DFT results

Calculations on TaMoBe₄ (P-3m1, No. 164) with r²SCAN yield a unit cell volume (Z = 2) of 131.0 Å³.

Calculations on YNi2Si2 (I4/mmm) with PET-OMAD-S (machine-learned potential) yield a unit cell volume of 145.7 Å³, a number of formula units Z of 2 and a volume per atom of 14.57 Å³.

Calculations on In₆Al₃GaP₁₀ (Pm, No. 6) with SevenNet-l3i5 (machine-learned potential) yield a volume of the unit cell of 482.0 Å³ and a number of formula units Z of 1.

Calculations on MgZr₃Pt₂AuAl₂ (Amm2, No. 38) with HSEsol yield a volume of the unit cell of 323.3 Å³ and a number of formula units Z of 2.

Calculations on Y₄Ge₂Br₃Cl (Cm, No. 8) with r2SCAN+D3(BJ) yield a conventional cell volume of 565.8 Å³ and a number of formula units Z of 2.

With MEAM (force field), we obtain for Fe (Fm-3m, No. 225) a unit cell volume (4 atoms) of 47.09 Å³.

With r²SCAN, we obtain for BaLu2O4 (Fd-3m) a unit cell volume (56 atoms) of 937.4 Å³.

With r²SCAN, we obtain for monoclinic ZrO₂ (P2₁/c, No. 14) a cell volume V of 141.7 Å³ and a number of formula units Z of 4.

With EAM (force field), we obtain for FeCoNi (P2/m, No. 10) a volume of the unit cell (6 atoms) of 67.24 Å³ and a volume per atom of 11.21 Å³.

Calculations on KAlSbH (R3m) with LDA yield a conventional cell volume (hexagonal axes) of 291.7 Å³ and a number of formula units Z of 3.

With mBEEF, we obtain for CsLiPdO₂ (C2/m, No. 12) a volume of the conventional unit cell of 376.6 Å³, a number of formula units Z of 4 and a volume per atom of 18.83 Å³.

Calculations on NaNbWO₆ (P-42₁m, No. 113) with PET-MAD-S 1.6 (machine-learned potential) yield a unit cell volume of 223.1 Å³, a number of atoms in the cell of 18 and a volume per atom of 12.39 Å³.

With r²SCAN, we obtain for TiCuGa (F-43m, No. 216) a volume of the unit cell (12 atoms) of 187.9 Å³ and a volume per atom of 15.66 Å³.

Calculations on GdSi₆₂P (R3m, No. 160) with r²SCAN yield a unit cell volume (hexagonal axes) of 3926 Å³ and a number of atoms in the cell of 192.

With PBEsol, we obtain for CaMgPd₂Si₂ (P-3m1, No. 164) a unit-cell volume (Z = 1) of 106.7 Å³ and a volume per atom of 17.78 Å³.

Calculations on ilmenite-type NaBiO₃ with r²SCAN yield a unit cell volume (hexagonal axes) of 428.6 Å³ and a number of atoms in the cell of 30.